Simulation summary

- CdIn2GeAs4 [I-42m]: r2SCAN + SOC (remark: The undoped crystal's own electrons and holes change the coefficient by 10 μV/K or more up to 10¹⁸ per cm³ at 300 K, up to 10¹⁹ at 600 K and up to 10¹⁹ at 900 K, and the second set's often at heavier doping and lower temperature too. Those values, of which some even have their sign reversed, hang on the gap, and on giving electrons and holes the same relaxation time. r2SCAN usually makes a gap too narrow. HSE06 gives these bands a gap of 0.44 eV) relaxation-time-normalized electrical conductivity of the undoped crystal at 300 K 0.11 ×10¹⁸ per Ω m s, relaxation-time-normalized electrical conductivity of the undoped crystal at 600 K 0.59 ×10¹⁸ per Ω m s, relaxation-time-normalized electrical conductivity of the undoped crystal at 900 K 1.4 ×10¹⁸ per Ω m s